Al<sub>5</sub>As<sub>4</sub>InP<sub>2</sub> [P3m1, #156], neutral antisite Al on the In sublattice, 48-atom supercell, elemental reference states | HSE06 hybrid DFT (remark: doubtful: it includes the strain energy of another functional's geometry) | formation energy: -0.85 eV
Al<sub>6</sub>CuNi<sub>4</sub>Rh [Amm2, #38], neutral antisite Ni on the Al sublattice (next to 6 Al, 6 Ni and 2 Rh), 24-atom supercell, elemental reference states | optB86b-vdW (remark: doubtful: it includes the strain energy of another functional's geometry) | formation energy: 1.15 eV
As<sub>3</sub>Ca<sub>2</sub>Cu<sub>4</sub>Ge [P-4m2, #115], neutral As vacancy (5-fold site), 30-atom supercell, elemental reference states | DFT-LDA (remark: doubtful: it includes the strain energy of another functional's geometry) | formation energy: 3.11 eV
ordered Ta<sub>1.5</sub>Nb<sub>1.5</sub>Pt [R32, #155], neutral Nb vacancy, 32-atom supercell, elemental reference states | r2SCAN meta-GGA | formation energy: 2.40 eV
Pt<sub>6</sub>Zn<sub>5</sub>Zr [C2/m, #12], neutral Zn vacancy (site 1 of 3), 36-atom supercell, elemental reference states | BEEF-vdW (remark: doubtful: it includes the strain energy of another functional's geometry) | formation energy: 0.91 eV
Ge<sub>2</sub>PdPt<sub>7</sub>Si<sub>6</sub> [Pm, #6], neutral Ge vacancy (next to 6 Pt and 2 Si), 32-atom supercell, elemental reference states | AM05 (remark: doubtful: it includes the strain energy of another functional's geometry) | formation energy: 1.25 eV
BaGaP2O8 [P-3], neutral Ga interstitial, 36-atom cell, from the pure elements | r2SCAN+D3(BJ)-ATM+SOC | formation energy: -6.74 eV
Au<sub>3</sub>C<sub>6</sub>KN<sub>6</sub>Ni [P312, #149], neutral H in an interstitial position, 34-atom supercell, elemental reference states | r2SCAN+rVV10 (remark: doubtful: it includes the strain energy of another functional's geometry) | formation energy: 1.35 eV
cubic O<sub>3</sub>Y<sub>2</sub> [Ia-3, #206], neutral O vacancy, O-rich regime | r2SCAN meta-GGA | formation energy: 7.02 eV
ordered SnS<sub>1.2</sub>Se<sub>0.8</sub> [P-3m1, #164], neutral S vacancy (site 1 of 3), 45-atom supercell, elemental reference states | r2SCAN+D3(BJ) | formation energy: 1.76 eV
K<sub>2</sub>Se<sub>3</sub>Sn [P-1, #2], neutral Sn interstitial, 36-atom supercell, elemental reference states | PET-OMat-S (machine-learned potential) | formation energy: 0.60 eV
Nb<sub>4</sub>O<sub>5</sub> [P4<sub>2</sub>/nmc, #137], neutral O vacancy, Wyckoff 2a, (x, y, z) = (0.75, 0.25, 0.75), O-rich chemical potentials | r2SCAN meta-GGA | formation energy: 4.52 eV
Al6PAs5 [C2], neutral Al vacancy (site 1 of 3), 48-atom cell, from the pure elements | HSE06 hybrid DFT | formation energy: 5.01 eV
Cu<sub>2</sub>Mg<sub>3</sub>Rh [P-3m1, #164], neutral antisite Mg on the Cu sublattice, 36-atom supercell, elemental reference states | r2SCAN+D3(BJ)-ATM (remark: doubtful: it includes the strain energy of another functional's geometry) | formation energy: 0.22 eV
CaO<sub>24</sub>P<sub>6</sub>Ti<sub>4</sub> [R-3, #148], neutral O vacancy, 18f (0.07, 0.21, 0.69), under oxygen-rich growth conditions | r2SCAN meta-GGA | formation energy: 4.54 eV
BeCdMg<sub>2</sub>S<sub>4</sub> [R3m, #160], neutral antisite Mg on the Be sublattice (site 1 of 2), 64-atom supercell, elemental reference states | r2SCAN+rVV10 (remark: doubtful: it includes the strain energy of another functional's geometry) | formation energy: -1.53 eV